Simulation summary

r²SCAN+rVV10 predicts that Th$_3$RuTe$_2$ (C2/m) has a unit cell volume (24 atoms) of 727.4 Å³.
r²SCANh predicts that brownmillerite Sr$_2$In$_2$O$_5$ (Ima2) has a unit cell volume of 557.3 Å³ and a number of atoms in the cell of 36.
DFT-r2SCAN gives InBP$_2$ (R3m) a unit cell volume (hexagonal axes, Z = 6) of 438.6 Å³ and a volume per atom of 18.27 Å³.
PET-MAD-S 1.6 (machine-learned potential) predicts that PtMoO4 (P2/c) has a unit cell volume (Z = 2) of 133.1 Å³.